Calculated properties

| compound | symmetry | functional | result |
|---|---|---|---|
| Y3Cu2 | P4/mbm | DFT (r2SCAN) | per-atom electron population of the occupied Y(4d) states 2.1; centre of gravity of the occupied Y 4d states with respect to the Fermi energy -1.40 eV; per-atom electron population of the occupied Cu(3d) states 9.7; centre of gravity of the occupied Cu 3d states with respect to the Fermi energy -3.18 eV |
| CaHf4Se8 | R-3m | r2SCAN+rVV10 | 11 component of the elastic stiffness tensor in Voigt notation 126 GPa; 12 component of the elastic stiffness tensor in Voigt notation 27.6 GPa; 13 component of the elastic stiffness tensor in Voigt notation 21.0 GPa; 33 component of the elastic stiffness tensor in Voigt notation 48.7 GPa; 44 component of the elastic stiffness tensor in Voigt notation 24.4 GPa; 14 component of the elastic stiffness tensor in Voigt notation -9.4 GPa |